Simulation summary

r²SCAN run on orthorhombic AlCo2Ho6 (No. 71) finished: electronic density of states at the Fermi level N(EF) = 0.63 per eV per atom, band-structure Sommerfeld coefficient γ_band = 13.41 mJ/(mol K²), D_calc = 8.81 g/cm³, total magnetic moment μ_tot excluding 4f electrons = 0.00 μB per formula unit
a learned potential, harmonic, at constant volume, without any electrons' part, on a structure that the potential relaxed and DFT didn't run on HfTaWB4 (Imm2) finished: harmonic heat capacity at 298 K by a learned potential = 122.5 J/(mol K)
r²SCAN run on tetragonal B2CSe (No. 122) finished: entropy (298.15 K) = 40.68 J/(mol K)
r²SCAN run on Ba2PdAu4Sn3 (P-4m2) finished: formation energy relative to the convex hull = 66 meV atom⁻¹, cohesive energy per atom = 3.76 eV atom⁻¹, electronic density of states at the Fermi level N(EF) = 0.48 per eV per atom, band-structure Sommerfeld coefficient γ_band = 11.3 mJ/(mol K²), D_calc = 9.99 g/cm³, formation energy with SOC = -0.606 eV atom⁻¹
a learned potential, harmonic, at constant volume, without any electrons' part, on a structure that the potential relaxed and DFT didn't run on monoclinic O52Si27 (No. 5) finished: harmonic heat capacity at 298 K by a learned potential = 1153 J/(mol K)
PBEsol+DMFT run on orthorhombic Ga2Ni2Sr (No. 70) finished: Sommerfeld parameter γ = 7.015 mJ/(mol K²)
r²SCAN run on orthorhombic CaLaNi (No. 63) finished: formation energy relative to the convex hull = 1 meV atom⁻¹, cohesive energy per atom = 3.73 eV atom⁻¹, electronic density of states at the Fermi level N(EF) = 0.85 per eV per atom, band-structure Sommerfeld coefficient γ_band = 6.03 mJ/(mol K²), D_calc = 4.46 g/cm³
PBEsol+DMFT run on tetragonal ordered Y3Hf0.5Ti0.5O (No. 123), SL with (m, n) = (1, 1) finished: Sommerfeld parameter γ = 15.585 mJ/(mol K²)